According to r2SCAN meta-GGA, cubic Ni₃LiN [Pm3̄m] has a volume of the conventional unit cell (5 atoms) of 51.25 Å³ and a volume per atom of 10.25 Å³.

According to DFT (PBE), orthorhombic Zn₅Ni₇C₃ [Pmma] has a conventional cell volume (Z = 2) of 324.9 Å³ and a volume per atom of 10.83 Å³.